DFT results

When ordered LiTe0.5S1.5 (P21/c) is calculated with r2SCAN+rVV10, the V/N is 20 Å³ per atom. We ran r2SCAN meta-GGA on BaLa2TeO7 (P21/c) and found that its B0 is 94 GPa. We ran r2SCAN+rVV10 on K2CuVS4 (Fddd) (T = 300 K) and found that its wavenumber below which modes carry 50% of the heat in a polycrystal with 100 nm grains is 52 1/cm and its wavenumber below which modes carry 90% of the heat in a polycrystal with 100 nm grains is 156 1/cm. When NaBa3Sr6Gd3PtTe12 (P1) is calculated with r2SCAN meta-GGA, the density ρ is 5.46 g cm⁻³, the E_compound − E_competing phases is 96 meV atom⁻¹ and the E_coh is 4.22 eV atom⁻¹. We ran phonons at Γ and the response to a field (r2SCAN+rVV10) on Rb2ZnSnTe4 (I-42m) and found that its static relative permittivity supplied to AMSET is 9.9 and its polar phonon effective energy ħω_eff is 16 meV. When the (001) surface of Y2MnZnC (P4/mmm) (ending in half a plane of MnZn over Y2C) is calculated with r2SCAN meta-GGA, the surface energy per unit area is 1.6 J/m^2. We ran r2SCAN meta-GGA on ZnTi (P4/nmm) and found that its e-ph resistivity at 300 K (I ∥ ab) is 40.30 μΩ·cm, its phonon-induced electrical resistivity in the c direction at 300 K is 74.91 μΩ·cm, its EPC constant λ is 0.777 and its conduction-electron mean free path at 300 K is 3.445 nm. When Eu-151 Mossbauer data on KEuMo2O8 (P-1) is calculated with r2SCAN meta-GGA, the Eu isomer shift relative to EuF3 is 1.3 mm/s. When fluorine replacing sulfur in ordered ZnSe0.5S0.5 (P3m1) (in the growth environment that most promotes this defect) is calculated with r2SCAN with HSE06 band edges, the E_form (EF at midgap) is 1.14 eV. When Ru3IrO8 (Immm) is calculated with r2SCAN meta-GGA, the averaged Ru self-IFC is 480 N/m, the averaged Ir self-IFC is 636 N/m and the averaged O self-IFC is 271 N/m. We ran r2SCAN meta-GGA on Lu2Fe3Si5 (P4/mnc) and found that its principal EFG component Vzz at the Lu site is 11.8 ×10²¹ V/m², its η of the EFG at Lu is 0.44, its magnitude of the Lu quadrupole coupling constant is 997 MHz and its highest zero-field quadrupole resonance frequency of the Lu nuclei is 209 MHz. When Ba5Ga5Bi (P-6m2) is calculated with r2SCAN meta-GGA, the Ba 5p PDOS per atom integrated over occupied states is 5.9, the occupied Ba 5p band centre relative to EF is -14.58 eV, the Ga 4s PDOS per atom integrated over occupied states is 1.3, the occupied Ga 4s band centre relative to EF is -6.09 eV, the Ga 4p PDOS per atom integrated over occupied states is 2.6 and the Bi 6s PDOS per atom integrated over occupied states is 1.8. We ran r2SCAN meta-GGA on the (110) surface of ZnSnP2 (P-4m2) (ending in half a plane of P over ZnSn) and found that its unoccupied surface-state depth (Ec − Ess) is 0.32 eV and its direction-averaged surface stress (tensile positive) is 1.0 N/m. We ran HSE06 with spin-orbit coupling where it matters, over all directions on Cu2ZnSnS4 (I-4) and found that its me* is 0.20 m0. When Sc3Ag2In (P4/mmm) is calculated with LDA+SOC, the electronic DOS in a window of about ±0.2 eV centered on the Fermi energy is 0.942 states/eV per atom. When Ga2Al2N3P (Cmm2) (+1% biaxial strain in the (001) plane) is calculated with DFT (PBEsol), the V/N is 13 Å³ per atom.